Computed values

1. PdTeSe [P3m1, no. 156]: r²SCAN+rVV10 interband ε2 (3 eV) 7.2, interband ε2 (5 eV) 2.4
2. Rh3GeB [P4/mbm, no. 127]: DFT (r2SCAN) interband ε2 (0.5 eV) 35, interband ε2 (0.75 eV) 39, interband ε2 (1 eV) 34, interband ε2 (1.25 eV) 24, interband ε2 (1.5 eV) 31, interband ε2 (2 eV) 23
3. CaSc2Zn6 [P6/mmm, no. 191]: DFT (r2SCAN) interband ε2 (0.5 eV) 87, interband ε2 (0.75 eV) 58, interband ε2 (1 eV) 25, interband ε2 (1.25 eV) 20, interband ε2 (1.5 eV) 19, interband ε2 (2 eV) 10
4. LaIrAl [Pnma]: DFT (r2SCAN) interband ε2 (3 eV) 14, interband ε2 (5 eV) 9.5